First-principles data

| formula | functional | p-type Fermi-level pinning energy above the valence-band maximum [eV] | n-type doping limit below the conduction band minimum [eV] |
|---|---|---|---|
| wurtzite-derived cadmium germanium nitride | the study of doping limits (r2SCAN, against HSE06's band edges) | 1.43 | -1.15 |